DFT-r2SCAN predicts that orthorhombic ZnRhSr2 (space group Amm2) has an energy above hull of 53 meV/atom, a cohesive energy of 2.95 eV/atom, a states at Fermi level of 0.47 per eV per atom, an unenhanced Sommerfeld coefficient of 4.44 mJ/(mol K²) and a density of 5.04 g/cm³. DFT-r2SCAN gives tetragonal In15Sc4Y (space group P4/mmm) an energy above hull of 1 meV/atom, a cohesive energy of 3.23 eV/atom, a states at Fermi level of 0.46 per eV per atom, an unenhanced Sommerfeld coefficient of 21.4 mJ/(mol K²) and a density of 7.17 g/cm³. DFT-r2SCAN predicts that monoclinic AgPd4Sb (space group C2/m) has an energy above hull of 59 meV/atom, a cohesive energy of 3.89 eV/atom, a states at Fermi level of 0.40 per eV per atom, an unenhanced Sommerfeld coefficient of 5.70 mJ/(mol K²), a density of 11.22 g/cm³ and a formation energy with spin-orbit coupling of -0.247 eV/atom. DFT-r2SCAN predicts that rhombohedral Pt6NiBa2Si (space group R-3m) has an energy above hull of 66 meV/atom, a cohesive energy of 5.43 eV/atom, a states at Fermi level of 0.39 per eV per atom, an unenhanced Sommerfeld coefficient of 9.1 mJ/(mol K²), a density of 12.37 g/cm³ and a formation energy with spin-orbit coupling of -0.652 eV/atom. DFT-r2SCAN predicts that orthorhombic BiP2O6 (space group Cmcm) has an energy above hull of 106 meV/atom, a cohesive energy of 4.89 eV/atom, a states at Fermi level of 0.05 per eV per atom, an unenhanced Sommerfeld coefficient of 1.08 mJ/(mol K²), a density of 4.65 g/cm³ and a formation energy with spin-orbit coupling of -1.962 eV/atom. DFT-r2SCAN gives tetragonal SnGa14Zn (space group P4/mmm) an energy above hull of 164 meV/atom, a cohesive energy of 2.62 eV/atom, a states at Fermi level of 0.36 per eV per atom, an unenhanced Sommerfeld coefficient of 13.6 mJ/(mol K²), a density of 6.55 g/cm³ and a formation energy with spin-orbit coupling of 0.165 eV/atom. r2SCAN+rVV10 gives monoclinic SrAs2 (space group P2_1/m) an energy above hull of 23 meV/atom, a cohesive energy of 3.61 eV/atom, a states at Fermi level of 0.05 per eV per atom, an unenhanced Sommerfeld coefficient of 0.36 mJ/(mol K²) and a density of 5.16 g/cm³. DFT-r2SCAN gives tetragonal GaZn4Cu5 (space group P4/mmm) an energy above hull of 27 meV/atom, a cohesive energy of 2.91 eV/atom, a states at Fermi level of 0.22 per eV per atom, an unenhanced Sommerfeld coefficient of 5.1 mJ/(mol K²) and a density of 8.57 g/cm³. DFT-r2SCAN predicts that TiNb14Sn (space group P4/mmm) has an energy above hull of 43 meV/atom, a cohesive energy of 6.16 eV/atom, a states at Fermi level of 1.18 per eV per atom, an unenhanced Sommerfeld coefficient of 44.5 mJ/(mol K²), a density of 8.37 g/cm³ and a formation energy with spin-orbit coupling of -0.031 eV/atom. DFT-r2SCAN gives orthorhombic Pd5SrTe2 (space group Immm) an energy above hull of 123 meV/atom, a cohesive energy of 3.90 eV/atom, a states at Fermi level of 0.53 per eV per atom, an unenhanced Sommerfeld coefficient of 10.00 mJ/(mol K²), a density of 8.82 g/cm³ and a formation energy with spin-orbit coupling of -0.533 eV/atom. DFT-r2SCAN predicts that monoclinic AgRu3La6 (space group P2_1/m) has an energy above hull of 41 meV/atom, a cohesive energy of 4.80 eV/atom, a states at Fermi level of 0.66 per eV per atom, an unenhanced Sommerfeld coefficient of 15.5 mJ/(mol K²) and a density of 7.08 g/cm³. DFT-r2SCAN gives W2N (space group P63/mmc) an energy above hull of 72 meV/atom, a cohesive energy of 7.16 eV/atom, a states at Fermi level of 0.53 per eV per atom, an unenhanced Sommerfeld coefficient of 3.75 mJ/(mol K²), a density of 17.44 g/cm³ and a formation energy with spin-orbit coupling of -0.237 eV/atom. In the lab, W2N (Fm-3m) shows a formation enthalpy of -0.246 eV/atom (298 K). In the lab, W2N (cubic, Fm-3m) shows a density of 17.7 g/cm³. DFT-r2SCAN gives orthorhombic RuY2B10 (space group Pbam) an energy above hull of 28 meV/atom, a cohesive energy of 6.43 eV/atom, a states at Fermi level of 0.09 per eV per atom, an unenhanced Sommerfeld coefficient of 2.9 mJ/(mol K²) and a density of 4.79 g/cm³. DFT-r2SCAN predicts that trigonal Zn8Sr3Ba (space group P3m1) has an energy above hull of 56 meV/atom, a cohesive energy of 1.78 eV/atom, a states at Fermi level of 0.52 per eV per atom, an unenhanced Sommerfeld coefficient of 14.8 mJ/(mol K²) and a density of 5.57 g/cm³. DFT-r2SCAN gives Hf2ZrNiPd3As4 (space group Pm) an energy above hull of 19 meV/atom, a cohesive energy of 5.11 eV/atom, a states at Fermi level of 0.09 per eV per atom, an unenhanced Sommerfeld coefficient of 2.3 mJ/(mol K²), a density of 9.66 g/cm³ and a formation energy with spin-orbit coupling of -0.847 eV/atom. DFT-r2SCAN gives Ag3AuSn6 (space group P21/c) an energy above hull of 111 meV/atom, a cohesive energy of 3.08 eV/atom, a states at Fermi level of 0.42 per eV per atom, an unenhanced Sommerfeld coefficient of 9.9 mJ/(mol K²), a density of 8.65 g/cm³ and a formation energy with spin-orbit coupling of 0.081 eV/atom. r2SCAN+rVV10 predicts that Ba4AuBi2As2 (space group C2/m) has an energy above hull of 103 meV/atom, a cohesive energy of 3.70 eV/atom, a states at Fermi level of 0.09 per eV per atom, an unenhanced Sommerfeld coefficient of 1.89 mJ/(mol K²), a density of 6.90 g/cm³ and a formation energy with spin-orbit coupling of -1.042 eV/atom. DFT-r2SCAN predicts that orthorhombic Al3Cu2NiHfY2 (space group Amm2) has an energy above hull of 43 meV/atom, a cohesive energy of 4.71 eV/atom, a states at Fermi level of 0.67 per eV per atom, an unenhanced Sommerfeld coefficient of 14.22 mJ/(mol K²), a density of 6.47 g/cm³ and a formation energy with spin-orbit coupling of -0.504 eV/atom. DFT-r2SCAN gives hexagonal Rh3Co3CaAs4 (space group P-6m2) an energy above hull of 41 meV/atom, a cohesive energy of 4.52 eV/atom, a states at Fermi level of 0.41 per eV per atom, an unenhanced Sommerfeld coefficient of 10.7 mJ/(mol K²) and a density of 8.55 g/cm³. r2SCAN+rVV10 gives hexagonal CuSr (space group P6_3/mmc) an energy above hull of 0.0 meV/atom, a cohesive energy of 3.09 eV/atom, a states at Fermi level of 0.50 per eV per atom, an unenhanced Sommerfeld coefficient of 2.36 mJ/(mol K²) and a density of 4.10 g/cm³. DFT-r2SCAN gives Ca3PdAu8 (space group R3m) an energy above hull of 68 meV/atom, a cohesive energy of 3.71 eV/atom, a states at Fermi level of 0.36 per eV per atom, an unenhanced Sommerfeld coefficient of 10.2 mJ/(mol K²), a density of 12.29 g/cm³ and a formation energy with spin-orbit coupling of -0.583 eV/atom. DFT-r2SCAN gives orthorhombic Pt5Ni2Mo (space group Pbam) an energy above hull of 60 meV/atom, a cohesive energy of 5.58 eV/atom, a states at Fermi level of 0.90 per eV per atom, an unenhanced Sommerfeld coefficient of 17.04 mJ/(mol K²), a density of 17.37 g/cm³ and a formation energy with spin-orbit coupling of -0.157 eV/atom. r2SCAN+U predicts that triclinic Mn3OF5 (space group P1) has an energy above hull of 43 meV/atom, a states at Fermi level of 0.19 per eV per atom, an unenhanced Sommerfeld coefficient of 4.14 mJ/(mol K²) and a density of 4.12 g/cm³. DFT-r2SCAN predicts that trigonal Pd2RhSb6 (space group P-31m) has an energy above hull of 88 meV/atom, a cohesive energy of 3.53 eV/atom, a states at Fermi level of 0.40 per eV per atom, an unenhanced Sommerfeld coefficient of 8.46 mJ/(mol K²), a density of 8.22 g/cm³ and a formation energy with spin-orbit coupling of -0.316 eV/atom. DFT-r2SCAN predicts that Ba2MgZn7 (space group P-4m2) has an energy above hull of 62 meV/atom, a cohesive energy of 1.78 eV/atom, a states at Fermi level of 0.77 per eV per atom, an unenhanced Sommerfeld coefficient of 18.1 mJ/(mol K²) and a density of 5.49 g/cm³. DFT-r2SCAN gives Hf3CoGa3Ge2 (space group P-62m) an energy above hull of 91 meV/atom, a cohesive energy of 4.91 eV/atom, a states at Fermi level of 0.39 per eV per atom, an unenhanced Sommerfeld coefficient of 8.37 mJ/(mol K²), a density of 10.61 g/cm³ and a formation energy with spin-orbit coupling of -0.462 eV/atom. DFT-r2SCAN predicts that tetragonal PtPd2W (space group P4mm) has an energy above hull of 53 meV/atom, a cohesive energy of 5.60 eV/atom, a states at Fermi level of 0.79 per eV per atom, an unenhanced Sommerfeld coefficient of 7.44 mJ/(mol K²), a density of 16.24 g/cm³ and a formation energy with spin-orbit coupling of -0.129 eV/atom. DFT-r2SCAN gives tetragonal Sn3Pd4MgBa2 (space group P-4m2) an energy above hull of 41 meV/atom, a cohesive energy of 3.93 eV/atom, a states at Fermi level of 0.60 per eV per atom, an unenhanced Sommerfeld coefficient of 14.1 mJ/(mol K²), a density of 7.39 g/cm³ and a formation energy with spin-orbit coupling of -0.725 eV/atom. DFT-r2SCAN predicts that orthorhombic Ti2As (space group Pnma) has an energy above hull of 0.0 meV/atom, a cohesive energy of 5.02 eV/atom, a states at Fermi level of 0.78 per eV per atom, an unenhanced Sommerfeld coefficient of 5.55 mJ/(mol K²) and a density of 5.93 g/cm³. DFT-r2SCAN gives tetragonal GaCo5Y2B2 (space group P4/mbm) an energy above hull of 141 meV/atom, a cohesive energy of 4.98 eV/atom, a states at Fermi level of 0.29 per eV per atom, an unenhanced Sommerfeld coefficient of 6.8 mJ/(mol K²) and a density of 7.63 g/cm³. r2SCAN+rVV10 predicts that monoclinic VNi2Te2Se (space group P2_1/m) has an energy above hull of 66 meV/atom, a cohesive energy of 4.17 eV/atom, a states at Fermi level of 0.40 per eV per atom, an unenhanced Sommerfeld coefficient of 5.64 mJ/(mol K²), a density of 6.52 g/cm³ and a formation energy with spin-orbit coupling of -0.423 eV/atom. DFT-r2SCAN gives tetragonal ZnCo3V2 (space group P4/mmm) an energy above hull of 30 meV/atom, a cohesive energy of 4.29 eV/atom, a states at Fermi level of 0.46 per eV per atom, an unenhanced Sommerfeld coefficient of 6.48 mJ/(mol K²) and a density of 8.05 g/cm³.